Calculated properties

YLu3Ni16Cd4 (P-43m); BEEF-vdW; unit cell volume (24 atoms) 349.0 Å³
LaPtNAs (P4/nmm); optB86b-vdW; cell volume (8 atoms) 144.8 Å³; volume per atom 18.11 Å³
BaBiCuS3 (Cmcm); MACE-MPA-0 (machine-learned potential); unit cell volume (24 atoms) 601.7 Å³
Ca2YAgS4 (P2/m); r2SCAN meta-GGA; unit cell volume 178.1 Å³; number of atoms in the cell 8
ZrTiS4 (P-4m2); SevenNet-l3i5 (machine-learned potential); cell volume 121.6 Å³; number of atoms in the cell 6
TaOI3 (C2/m); r²SCAN+rVV10; unit cell volume 620.6 Å³; number of atoms in the cell 20
β-PbO2 (P42/mnm); HSE06 hybrid DFT; unit cell volume 83.16 Å³; number of formula units Z 2
Ge5SiN8 (Pm); PET-OMat-S (machine-learned potential); unit cell volume 172.7 Å³; number of atoms in the cell 14; volume per atom 12.33 Å³
Na4Au2SbAs (Amm2); PET-OMat-S (machine-learned potential); cell volume V 399.5 Å³; number of atoms in the cell 16; volume per atom 24.97 Å³
fluorite-type titanium hydride; PET-MAD-S 1.6 (machine-learned potential); volume of the conventional unit cell (12 atoms) 86.67 Å³
Sm2CrFe3 (P63/mmc); DFT (PBE); volume of the unit cell 202.0 Å³; number of formula units Z 2
BaNiSi (Pnma); r2SCAN meta-GGA; conventional cell volume 296.3 Å³; number of formula units Z 4
CdLaPd (P-62m); DFT (PBEsol); cell volume V 207.3 Å³; number of formula units Z 3
rutile tin dioxide; vdW-DF3-opt2; volume of the conventional unit cell 73.86 Å³; number of formula units Z 2
Sc2LiAlGa (Pmc21); r²SCAN+rVV10; unit cell volume (Z = 2) 195.6 Å³
CoNi2Si6 (Immm); SevenNet-0 (machine-learned potential); cell volume 237.6 Å³; number of formula units Z 2
lead (Pb) (Fm-3m); vdW-DF-cx; cell volume (4 atoms) 120.7 Å³; volume per atom 30.18 Å³
Ag2HgSiTe2Se2 (Pc); DFT (PBEsol); unit-cell volume (16 atoms) 440.7 Å³
Sr3V2O8 (R-3m); DFT-LDA; unit-cell volume (hexagonal axes) 520.3 Å³; number of atoms in the cell 39
YCo5 (P6/mmm); MACE-MPA-0 (machine-learned potential); unit cell volume (6 atoms) 82.99 Å³; volume per atom 13.83 Å³
Ga2TeSe2 (I41md); r²SCANh; volume of the conventional unit cell (Z = 4) 580.0 Å³
InZrTe (P4/nmm); r2SCAN meta-GGA; volume of the conventional unit cell (Z = 2) 145.9 Å³; volume per atom 24.32 Å³
Mo9P (Pmm2); DFT (PBE); unit-cell volume 311.2 Å³; number of formula units Z 2; volume per atom 15.56 Å³
CsAg5S3 (Pmma); r2SCAN meta-GGA; volume of the unit cell (Z = 2) 431.6 Å³